{"formula": "tetragonal Sr2Cu3O4Br2", "sg": "#139", "xc": "PBE", "remark": "other calculations of this phase find no net moment", "total magnetic moment [μB per formula unit]": 0.84}
{"formula": "Nb3VN4", "sg": "Pm-3m", "xc": "r2SCAN", "remark": "doubtful: the run may have ended in a false, metastable or unconverged electronic or spin state", "total magnetic moment [μB per formula unit]": 0.00}
{"formula": "trigonal SnVS3Se", "sg": "#156", "xc": "PBE", "total magnetic moment [μB per formula unit]": 0.30}
{"formula": "Zr3Ti2Rh3", "sg": "Immm", "xc": "r2SCAN", "total magnetic moment [μB per formula unit]": 1.15}
{"formula": "orthorhombic rubidium gadolinium cadmium selenide (RbGdCdSe3)", "sg": "#63", "xc": "r2SCAN+rVV10", "total magnetic moment [μB per formula unit]": 0.00}
{"formula": "Fe3Cu", "sg": "P63/mmc", "xc": "PBEsol+SOC", "remark": "another spin order may be lower", "total magnetic moment [μB per formula unit]": 7.55}
{"formula": "quaternary Heusler VFeCoSi", "xc": "PBEsol", "total magnetic moment [μB per formula unit]": 1.93}
{"formula": "Ba8Sr8Ca8Mo7SeO48", "sg": "F-43m", "xc": "r2SCAN", "total magnetic moment [μB per formula unit]": 0.00}
{"formula": "trigonal Y-Au compound YAu8", "sg": "#162", "xc": "r2SCAN", "total magnetic moment [μB per formula unit]": 0.00}
{"formula": "hexagonal Mo2CBi2", "sg": "#194", "xc": "r2SCAN", "total magnetic moment [μB per formula unit]": 0.00}
{"formula": "NaScFe2O4", "sg": "P4/mmm", "xc": "r2SCAN", "remark": "another spin order may be lower", "total magnetic moment [μB per formula unit]": 6.98}
{"formula": "hexagonal titanium cobalt germanide (TiCoGe)", "sg": "#189", "xc": "RPBE", "total magnetic moment [μB per formula unit]": 0.22}
{"formula": "tetragonal Cu-In-Al-Bi compound Cu3InAlBi3", "sg": "#129", "xc": "r2SCAN+rVV10", "total magnetic moment [μB per formula unit]": 0.00}
{"formula": "hexagonal Ni-Fe compound NiFe", "sg": "#187", "xc": "LDA", "total magnetic moment [μB per formula unit]": 2.85}
{"formula": "Na2SO3", "sg": "P-3", "xc": "HSE06", "total magnetic moment [μB per formula unit]": 0.00}
{"formula": "FeB", "sg": "Cmcm", "xc": "BEEF-vdW", "total magnetic moment [μB per formula unit]": 1.54}